DFT results

When Y3CSe2 (space group Immm, #71) is calculated with r²SCAN, the 4d orbital population per Y atom (occupied states) is 2.0, the 2p orbital population per C atom (occupied states) is 3.4, the C 2p-band center vs. EF (occupied states) is -2.19 eV, the 4p orbital population per Se atom (occupied states) is 4.6 and the Se 4p-band center vs. EF (occupied states) is -4.72 eV. We ran r²SCAN on ordered In1.5Al0.5O3 (space group R-3, #148) and found that its 2p orbital population per O atom (occupied states) is 5.0 and its centre of gravity of the occupied O 2p states with respect to the top of the valence band is -2.12 eV. When the Ba-Pt-Au compound Ba3Pt2Au3 (space group Cmcm, #63) is calculated with r²SCAN, the 5p orbital population per Ba atom (occupied states) is 6.0, the Ba 5p-band center vs. EF (occupied states) is -13.67 eV, the 5d orbital population per Pt atom (occupied states) is 9.5, the Pt 5d-band center vs. EF (occupied states) is -2.29 eV, the 5d orbital population per Au atom (occupied states) is 9.8 and the Au 5d-band center vs. EF (occupied states) is -4.38 eV. When RbK2VF6 (rubidium potassium vanadium fluoride) (space group P21/c, #14) is calculated with r2SCAN+U, the 4p orbital population per Rb atom (occupied states) is 6.0, the centre of gravity of the occupied Rb 4p states with respect to the top of the valence band is -10.30 eV, the 3p orbital population per K atom (occupied states) is 6.0, the centre of gravity of the occupied K 3p states with respect to the top of the valence band is -12.99 eV, the 3d orbital population per V atom (occupied states) is 2.9 and the centre of gravity of the occupied V 3d states with respect to the top of the valence band is -2.33 eV. We ran r²SCAN on the Ta-Mo compound Ta5Mo (space group C2/m, #12) and found that its 5d orbital population per Ta atom (occupied states) is 4.0, its Ta 5d-band center vs. EF (occupied states) is -1.83 eV, its 4d orbital population per Mo atom (occupied states) is 5.4 and its Mo 4d-band center vs. EF (occupied states) is -1.98 eV. We ran r²SCAN on Sc6C3P (space group P21/m, #11) and found that its 3d orbital population per Sc atom (occupied states) is 1.8, its 2p orbital population per C atom (occupied states) is 3.5, its C 2p-band center vs. EF (occupied states) is -2.51 eV, its 3p orbital population per P atom (occupied states) is 4.1 and its P 3p-band center vs. EF (occupied states) is -3.52 eV. We ran r²SCAN on PbB2S4 (space group Cccm, #66) and found that its 6s orbital population per Pb atom (occupied states) is 2.0, its centre of gravity of the occupied Pb 6s states with respect to the top of the valence band is -7.09 eV, its 6p orbital population per Pb atom (occupied states) is 1.4, its 2p orbital population per B atom (occupied states) is 2.3, its 3p orbital population per S atom (occupied states) is 4.4 and its centre of gravity of the occupied S 3p states with respect to the top of the valence band is -2.96 eV. We ran r²SCAN on Y2TiNbGe2 (yttrium titanium niobium germanide) (space group P-4m2, #115) and found that its 4s orbital population per Ge atom (occupied states) is 1.3, its Ge 4s-band center vs. EF (occupied states) is -8.57 eV, its 4p orbital population per Ge atom (occupied states) is 3.2 and its Ge 4p-band center vs. EF (occupied states) is -2.38 eV. When SrYbF5 (strontium ytterbium fluoride) (space group C2/c, #15) is calculated with r²SCAN, the 5d orbital population per Yb atom (occupied states) is 0.9, the centre of gravity of the occupied Yb 5d states with respect to the top of the valence band is -3.84 eV, the 4f orbital population per Yb atom (occupied states) is 13, the centre of gravity of the occupied Yb 4f states with respect to the top of the valence band is -1.06 eV, the 2p orbital population per F atom (occupied states) is 5.6 and the centre of gravity of the occupied F 2p states with respect to the top of the valence band is -2.93 eV. When V2CrGe6 (vanadium chromium germanide) (space group C222, #21) is calculated with r²SCAN, the 3d orbital population per V atom (occupied states) is 4.1, the V 3d-band center vs. EF (occupied states) is -1.81 eV, the 3d orbital population per Cr atom (occupied states) is 5.2, the Cr 3d-band center vs. EF (occupied states) is -2.16 eV, the 4s orbital population per Ge atom (occupied states) is 1.4 and the Ge 4s-band center vs. EF (occupied states) is -8.88 eV. We ran r2SCAN+rVV10 on Pb5SnBr12 (lead tin bromide) (space group C2/m, #12) and found that its 6s orbital population per Pb atom (occupied states) is 2.0, its centre of gravity of the occupied Pb 6s states with respect to the top of the valence band is -6.84 eV, its 6p orbital population per Pb atom (occupied states) is 1.4, its 5s orbital population per Sn atom (occupied states) is 2.0, its centre of gravity of the occupied Sn 5s states with respect to the top of the valence band is -4.76 eV and its 5p orbital population per Sn atom (occupied states) is 1.4. We ran r²SCAN on Mg3Au5 (space group P4/mmm) and found that its 5d orbital population per Au atom (occupied states) is 9.8 and its Au 5d-band center vs. EF (occupied states) is -4.71 eV.